Calculated properties

Formula  Symmetry  Functional  HSE06 SHC [ħ/e S/cm]  SHC for spin along the spin-current direction (HSE06) [ħ/e S/cm]
Bi3Se2S2  C2/m  HSE06, intrinsic part, bands filled at 300 K  74  173